formula, space group, system, theory, γ_surf [J m⁻²]
YPtIn, "P-62m, No. 189", (30-32)-oriented surface, DFT (r2SCAN), 1.22